First-principles data

r²SCAN+rVV10 with HSE06 band edges gives the point defect V_Ba in Ba1 Ca1 P2 Zn1 [Cmc2_1] (in the growth that favours it most) (remark: further charges may be stable) a formation energy at the VBM for charge state +2 of 2.35 eV, a formation energy at the VBM for charge state +1 of 3.00 eV, a formation energy at the VBM for charge state -1 of 2.67 eV and a formation energy at the VBM for charge state -2 of 2.78 eV.

r²SCAN with HSE06 band edges gives the point defect C_O in In1 O1 [I4/mmm] (in the growth that favours it most) a formation energy at the VBM for charge state +4 of 2.28 eV, a formation energy at the VBM for charge state +3 of 2.22 eV, a formation energy at the VBM for charge state +2 of 2.27 eV and a formation energy at the VBM for charge state +1 of 3.79 eV.

r²SCAN with HSE06 band edges gives F vacancy in CaZr2F10 [C2/c] (site 4e at 0 0.32 0.25, in the growth that favours it most) a formation energy at the VBM for charge state +1 of -5.25 eV, a formation energy at the VBM for charge state 0 of 1.51 eV and a formation energy at the VBM for charge state -1 of 9.45 eV.

r²SCAN with HSE06 band edges gives the point defect H_i in enstatite (MgSiO3) (in the growth that favours it most) a formation energy at the VBM for charge state +1 of -1.99 eV and a formation energy at the VBM for charge state -1 of 7.10 eV.

r²SCAN+rVV10 with HSE06 band edges gives the point defect V_Se in clausthalite (PbSe) (in the growth that favours it most) (remark: further charges may be stable) a formation energy at the VBM for charge state +2 of 0.14 eV, a formation energy at the VBM for charge state +1 of 0.74 eV and a formation energy at the VBM for charge state 0 of 1.33 eV.

r²SCAN with HSE06 band edges predicts that S vacancy in Cu2MgSiSe3S [Cm] (in the growth that favours it most) has a formation energy at the VBM for charge state +2 of 1.05 eV, a formation energy at the VBM for charge state +1 of 2.00 eV and a formation energy at the VBM for charge state 0 of 2.34 eV.

r²SCAN with HSE06 band edges predicts that the point defect H_i in polar orthorhombic HfO2 [Pca2_1] (in the growth that favours it most) has a formation energy at the VBM for charge state +1 of -1.76 eV and a formation energy at the VBM for charge state -1 of 6.04 eV.

r²SCAN+rVV10 with HSE06 band edges predicts that the point defect O_Cl in Cd1 Cl3 Rb1 [Pnma] (site 4c at 0.47 0.25 0.1, in the growth that favours it most) has a formation energy at the VBM for charge state +1 of 0.60 eV, a formation energy at the VBM for charge state 0 of 1.74 eV and a formation energy at the VBM for charge state -1 of 3.88 eV.

r²SCAN with HSE06 band edges gives the point defect Sb_i in kyawthuite (BiSbO4) (in the growth that favours it most) (remark: further charges may be stable) a formation energy at the VBM for charge state +5 of -7.26 eV, a formation energy at the VBM for charge state +4 of -5.35 eV, a formation energy at the VBM for charge state +3 of -4.44 eV, a formation energy at the VBM for charge state +2 of -1.12 eV and a formation energy at the VBM for charge state +1 of 2.26 eV.

r²SCAN with HSE06 band edges gives interstitial H in Hg2P2O7·2H2O [P-1] (in equilibrium with the phases into which the crystal would decompose) a formation energy at the VBM for charge state 0 of 2.16 eV and a formation energy at the VBM for charge state -1 of 4.94 eV.

r²SCAN with HSE06 band edges gives the point defect Sc_i in N3 Sc1 W1 [R3c] (in equilibrium with the phases into which the crystal would decompose) (remark: further charges may be stable) a formation energy at the VBM for charge state +3 of -2.46 eV.

r²SCAN with HSE06 band edges gives the point defect F_O in Bi2 O21 S6 [P-1] (site 2i at 0.26 0.72 0.44, in the growth that favours it most) a formation energy at the VBM for charge state +1 of -2.03 eV, a formation energy at the VBM for charge state 0 of 0.61 eV and a formation energy at the VBM for charge state -1 of 3.94 eV.

r²SCAN with HSE06 band edges predicts that O vacancy in double perovskite Ba2ScTaO6 [Fm-3m] (in the growth that favours it most) (remark: further charges may be stable) has a formation energy at the VBM for charge state +2 of -5.97 eV, a formation energy at the VBM for charge state +1 of -2.73 eV and a formation energy at the VBM for charge state 0 of 1.43 eV.

r²SCAN with HSE06 band edges gives the point defect V_Ca in orthorhombic Ca2Si [Pnma] (site 4c at 0.02 0.25 0.18, in the growth that favours it most) a formation energy at the VBM for charge state +2 of 2.77 eV, a formation energy at the VBM for charge state 0 of 2.25 eV, a formation energy at the VBM for charge state -1 of 2.26 eV and a formation energy at the VBM for charge state -2 of 2.31 eV.

r²SCAN with HSE06 band edges predicts that C on O's site in MgSO4 [Cmcm] (site 8f at 0 0.25 0.06, in the growth that favours it most) has a formation energy at the VBM for charge state +2 of 0.41 eV, a formation energy at the VBM for charge state +1 of 2.78 eV, a formation energy at the VBM for charge state 0 of 6.02 eV, a formation energy at the VBM for charge state -1 of 10.25 eV and a formation energy at the VBM for charge state -2 of 16.11 eV.

r²SCAN+rVV10 with HSE06 band edges predicts that the point defect V_Ca in Ca2 Se3 Sr1 [P-3m1] (in the growth that favours it most) has a formation energy at the VBM for charge state -1 of 3.12 eV and a formation energy at the VBM for charge state -2 of 3.99 eV.

r²SCAN with HSE06 band edges gives the point defect Fe_Ta in Ga1 O5 Sr1 Ta1 [C2/c] (in the growth that favours it most) a formation energy at the VBM for charge state 0 of 1.96 eV, a formation energy at the VBM for charge state -1 of 4.12 eV, a formation energy at the VBM for charge state -2 of 6.55 eV and a formation energy at the VBM for charge state -3 of 11.42 eV.

r²SCAN with HSE06 band edges gives the point defect Mg_i in α-Si3N4 (in the growth that favours it most) (remark: further charges may be stable) a formation energy at the VBM for charge state +2 of -3.72 eV, a formation energy at the VBM for charge state +1 of 0.97 eV and a formation energy at the VBM for charge state 0 of 5.63 eV.

r²SCAN+rVV10 with HSE06 band edges gives the point defect F_O in paralaurionite (Pb(OH)Cl) (in the growth that favours it most) (remark: further charges may be stable) a formation energy at the VBM for charge state +1 of -0.59 eV and a formation energy at the VBM for charge state -1 of 5.11 eV.

r²SCAN with HSE06 band edges predicts that interstitial N in La2GaN3 [C2/c] (in equilibrium with the phases into which the crystal would decompose) (remark: further charges may be stable) has a formation energy at the VBM for charge state +3 of -0.05 eV, a formation energy at the VBM for charge state +2 of 0.92 eV, a formation energy at the VBM for charge state +1 of 1.88 eV, a formation energy at the VBM for charge state 0 of 2.95 eV, a formation energy at the VBM for charge state -1 of 4.00 eV and a formation energy at the VBM for charge state -2 of 6.96 eV.

r²SCAN with HSE06 band edges predicts that the point defect Co_Mg in wurtz-stannite Cu2MgSiS4 (in the growth that favours it most) has a formation energy at the VBM for charge state +1 of 0.27 eV, a formation energy at the VBM for charge state 0 of 0.03 eV, a formation energy at the VBM for charge state -1 of 1.94 eV and a formation energy at the VBM for charge state -2 of 5.52 eV.

r²SCAN with HSE06 band edges gives N on O's site in Fr2ZrW3O12 [C2] (site 4c at 0.13 0.69 0.69, in the growth that favours it most) a formation energy at the VBM for charge state +3 of -3.37 eV, a formation energy at the VBM for charge state +2 of -1.77 eV, a formation energy at the VBM for charge state 0 of 2.44 eV and a formation energy at the VBM for charge state -1 of 4.25 eV.

r²SCAN+rVV10 with HSE06 band edges gives the point defect H_i in Cd1 S1 [P6_3mc] (in the growth that favours it most) a formation energy at the VBM for charge state +1 of 0.19 eV and a formation energy at the VBM for charge state -1 of 4.08 eV.

r²SCAN with HSE06 band edges predicts that the point defect V_O in M'-YTaO4 (site 4g at 0.27 0.44 0.99, in the growth that favours it most) has a formation energy at the VBM for charge state +2 of -5.79 eV, a formation energy at the VBM for charge state +1 of -2.11 eV, a formation energy at the VBM for charge state 0 of 1.65 eV, a formation energy at the VBM for charge state -1 of 6.59 eV and a formation energy at the VBM for charge state -2 of 11.87 eV.